[DFT-PBEsol] ordered Hf0.5Ti0.5N (space group No. 123), superlattice period 1 + 1: electronic MFP λe (T = 300 K) = 3.557 nm
[DFT-PBEsol] tr3-CaSi2, +2.4% [11-20] uniaxial strain: electronic MFP λe (T = 300 K) = 13.81 nm
[DFT-PBEsol] Al2YSi2 (space group No. 164) (remark: doubtful): electronic MFP λe (T = 300 K) = 12.29 nm
[DFT-PBEsol] Sn2SrSi2 (space group No. 164) (remark: doubtful): electronic MFP λe (T = 300 K) = 11.10 nm
[DFT-PBEsol] LiPt7 (space group No. 225), keeping the Pt7Cu lattice: electronic MFP λe (T = 300 K) = 6.569 nm